1. TaPd12In3 (P4/mmm): DFT-r2SCAN colour CIELAB (L*) 85, colour CIELAB (a*) 0.00, colour CIELAB (b*) 8, colour CIELAB (C*) 8